Simulation summary

K3SrF7 (space group Cm) / DFT-r2SCAN / electron effective mass: 27.00 m_e
LuAgF4 (space group P4/mmm) / DFT-PBEsol / electron effective mass: 0.51 m_e
C<sub>4</sub>H<sub>10</sub>CuN<sub>2</sub>O<sub>4</sub> (space group C2/m) / r2SCAN+rVV10 / electron effective mass: 27.00 m_e
C16H21NO2 (space group P21) / r2SCAN+rVV10 / electron effective mass: 3.90 m_e